[DFT (r2SCAN)] TaPt2 (space group Immm, orthorhombic), at 3 GPa: cell parameter a = 2.823 Å, b-axis length = 3.908 Å, length of lattice vector c = 8.502 Å, mass density = 20.23 g/cm³, mean NN distance = 2.783 Å, shortest Ta–neighbor distance in the first coordination shell = 2.783 Å
[DFT (r2SCAN)] ZrCu2SiGe (space group Cmcm, orthorhombic): calculated energy gap = 0.00 eV
[DFT (r2SCAN)] GeTaS2 (space group P63/mmc, hexagonal): NN Ta–S separation = 2.46 Å, NN Ge–S separation = 2.64 Å
[r2SCAN+rVV10] MoSi2(001) [I4/mmm] grown on SiO2(01-11) [P3221]: shortest interfacial contact distance = 1.65 Å
[DFT (r2SCAN)] Mg2NiAu4 (space group I4/mmm, tetragonal): plasma frequency = 4.09 eV, rms electron group velocity at EF = 5.75 ×10⁵ m/s, interconnect figure of merit ρλ = 20.0 ×10⁻¹⁶ Ω m², lowest Drude plasma frequency = 3.42 eV, max. plasma freq. = 4.38 eV, ρ0λ along the best axis = 19.8 ×10⁻¹⁶ Ω m²
[r2SCAN+SOC] antimony(III) selenide (Sb2Se3) (space group P21/m, monoclinic), conduction electrons (remark: The undoped crystal's own electrons and holes change the coefficient by 10 μV/K or more up to 10¹⁹ per cm³ at 600 K and up to 10¹⁹ at 900 K, and the second set's often at heavier doping and lower temperature too. Those values, of which some even have their sign reversed, hang on the gap, and on giving electrons and holes the same relaxation time. r2SCAN usually makes a gap too narrow. HSE06 gives these bands a gap of 0.42 eV): highest power factor normalised by the relaxation time at room temperature = 8.2 ×10¹⁰ W/(m K² s), highest power factor normalised by the relaxation time at 900 K = 41 ×10¹⁰ W/(m K² s)
[DFT (r2SCAN)] RhIr2Pt (space group R3m, rhombohedral): elastic stiffness constant C11 = 578 GPa, elastic stiffness constant C12 = 215 GPa, elastic stiffness constant C13 = 189 GPa, elastic stiffness constant C33 = 559 GPa, elastic stiffness constant C44 = 137 GPa, elastic stiffness constant C14 = 29.0 GPa
[hybrid DFT (HSE06)] RbYbO2 (10-14) (space group R-3m, rhombohedral), O termination above RbYb, from the bulk band edges: conduction band minimum below the vacuum level = -0.25 eV
[DFT (r2SCAN)] CdAlSbTe (space group R3m, rhombohedral): low-frequency dielectric constant = 11.4
[r2SCAN shifted to the HSE06 gap] Tl3Bi(AsO4)2 (space group P-3m1, trigonal): refractive index in the long-wavelength limit = 2.10, clamped-ion dielectric permittivity ε(∞) = 4.42, optical constant n at 589 nm = 2.18, birefringence in the long-wavelength limit = 0.048, Δn at 589 nm = 0.059, constringence = 20
[hybrid DFT (HSE06)] Ag4SnSb (space group P4/mmm, tetragonal): volume per atom = 20.5 Å³ per atom
[hybrid DFT (HSE06)] KSn(C2O4)F (space group P21/c): calculated energy gap = 3.69 eV
[r2SCAN+SOC] InAlF4 (space group P4/mmm): valence-band spin splitting = 0.00 meV, spin-splitting coefficient αVB = 0.00 eV Å, spin splitting of the conduction band = 0.00 meV, conduction band spin splitting parameter αc = 0.00 eV Å
[r2SCAN+U] Zn2FeCr3O8 (space group R-3m, rhombohedral), absolute temperature 300 K: phonon thermal conductivity in the a direction inside one 100 nm grain = 13 W/m·K, intragrain lattice thermal conductivity along b for a grain size of 100 nm = 13 W/m·K, grain-interior phonon thermal conductivity parallel to c at 100 nm grain size = 12 W/m·K
[r2SCAN+rVV10] Hg4CdSe5 (space group I-4m2): opaque-surface solar absorptance α_sol = 71 %, T_lum (film thickness 10 nm) = 48 %, spectral width of the hyperbolic regime = 0.00 eV, interband ε2 averaged over 800–2500 nm = 3.8
[DFT (r2SCAN)] Ba3NiSn2O9 (space group P-3m1, trigonal), 119Sn Mössbauer spectroscopy: isomeric shift of Sn referred to CaSnO3 or SnO2 = 0.11 mm/s, electric quadrupole splitting at the tin nucleus = 0.04 mm/s, Vzz(Sn) = -0.44 ×10²¹ V/m², asymmetry parameter η of the Sn EFG tensor = 0.00
[r2SCAN+rVV10] NbAu2(10-10) [P6/mmm] grown on Y3TaO7(110) [C2221]: shortest interfacial contact distance = 1.97 Å, interface dipole (ID) = 1.23 eV
[vdW-DF2] In2Al2AsSb3 (space group Pmm2, orthorhombic): lowest optical-branch frequency at the BZ center (negative for an imaginary mode) = 40.66 cm^-1
[DFT (r2SCAN)] Ba2ZrRuO6 (space group Fm-3m, cubic), copper dissolved at low concentration (remark: it replaces Zr; with a chemical potential of -9.59 eV for the replaced atom): E_sol relative to the pure solute element = -1.40 eV
[DFT (r2SCAN)] NiRu4Ir4 (space group I4/mmm, tetragonal): ρλ along the worst axis = 9.91 ×10⁻¹⁶ Ω m²
[r2SCAN+rVV10] Ag2HgSnTe3S (space group Cm): volume per atom = 30.6 Å³ per atom
[DFT (r2SCAN)] Y5TaN6 (space group C2/m): wavelength at the reflectance minimum = 580 nm, minimum reflectance of the dip = 4 %
[DFT (r2SCAN)] Sc2Cu3Si (space group P63/mmc, hexagonal): mass density = 5.81 g/cm³, energy above the lowest-energy combination of other phases = 8 meV atom⁻¹, E_coh per atom = 4.53 eV per atom, D(EF) = 0.51 per eV per atom
[DFT (r2SCAN)] Y2NiGa3 (space group Pmm2, orthorhombic): Vzz(Ni) = 7.33 ×10²¹ V/m², asymmetry parameter η of the Ni EFG tensor = 0.13, abs(CQ) for Ni = 28.7 MHz, highest nuclear quadrupole resonance frequency of nickel = 14.4 MHz
[r2SCAN+rVV10] Sc4AsTe4 (101) (space group C2/m, monoclinic), Sc4AsTe4 termination above Sc4AsTe4: WF = 4.12 eV
[hybrid DFT (HSE06)] TlAgSe2 (space group P-31m, trigonal): calculated energy gap = 0.00 eV; vs measured: TlAgSe2 (phase not stated): band gap = 0.72 eV
[r2SCAN+U] Fe9Ti3O16 (space group P-1, triclinic): 300 K effective density of valence-band states NV = 6.3e+20 per cm³, spacing between the uppermost valence band and the next one of like spin = 0.01 eV, absolute VBM↑–VBM↓ separation = 0.06 eV
[r2SCAN+rVV10+SOC] Ba2AgCu (space group R3m, rhombohedral), (11-20) biaxial strain, ε = -2%: electronic DOS in a window of about ±0.2 eV centered on the Fermi energy = 0.685 states/eV per atom, average Fermi velocity = 3.641 10⁵ m/s, E_strain = 3.112 meV atom⁻¹, average in-plane stress (σxx + σyy)/2 (tensile > 0) = -0.666 GPa
[DFT (r2SCAN)] CaPdCuSi2 (space group I-4m2, tetragonal): modulus of elasticity in shear = 51.6 GPa, E-modulus = 134 GPa, Poisson's ratio ν = 0.30, mass density = 5.27 g/cm³, inverse volume compressibility = 108 GPa, A^U = 0.23
[DFT (r2SCAN)] TaV5C3 (space group C2/m), (021) surface: surface energy = 3.06 J/m2
[DFT (r2SCAN)] Ca2Ir5Si4 (space group Fmmm, orthorhombic): elastic stiffness constant C44 = 70.9 GPa, elastic stiffness constant C55 = 95.6 GPa
[DFT (r2SCAN)] LaPd8Ga4 (space group I4/mmm, tetragonal): plasma frequency = 4.33 eV, rms electron group velocity at EF = 5.00 ×10⁵ m/s, interconnect figure of merit ρλ = 14.7 ×10⁻¹⁶ Ω m², lowest Drude plasma frequency = 4.15 eV, max. plasma freq. = 4.42 eV, ρ0λ along the best axis = 14.7 ×10⁻¹⁶ Ω m²